DFT results

Ca2 Ge1 O4 [Imma, No. 74] (temperature: 300) was studied in PBEsol, where its κ_lat,c (300 K, BTE, PBEsol) equals 6.08 W m-1 K-1. When Ca2 Ge1 O4 (cunyite, Pnma) is measured, the thermal conductivity is 0.03 W/(cm K) (298 K, Cr4+-doped laser crystal).

monolayer PdSe2 on Ti(10-11) was studied in r2SCAN+rVV10 (remark: the sheet didn't stay whole), where its work per unit area to rigidly separate the interface equals 6.81 J/m^2, its vertical separation d_z at the interface equals 1.33 Å, its contact work function equals 4.33 eV and its vacuum level (VL) shift due to the added sheet equals 1.03 eV.

Within HSE06, As1 Ba4 Cl5 [Immm, No. 71] (remark: doubtful: it includes the strain energy of another functional's geometry) is found to have a formation energy of -2.41 eV per atom.

Within r2SCAN, HfNi15Sn4 [P4/mmm] is found to have a real dielectric function ε_1(633 nm) of -12 and an absorptive part ε_2 of the complex permittivity for 633 nm light of 23.

Within r2SCAN+rVV10, Cs3 Sn1 Te3 [C2/c, No. 15] is found to have a formation energy of -1.07 eV per atom.

The (001) surface of SrBi2Ta2O9 [I4/mmm] (ending in 2 O over Ta, from the bulk band edges) was studied in r2SCAN, where its surface electron affinity (EA) equals 4.11 eV. Measurements on SrBi2Ta2O9 (Cmc21) find a surface electron affinity of 3.4 eV (film, XPS).

Within r2SCAN, Cd1 Mg1 Zr2 [P4mm, No. 99] is found to have an atomic volume of 22.1 Å3/atom.

Within HSE06, BaSnGeSbAs [P42] is found to have a formation energy of -0.49 eV per atom.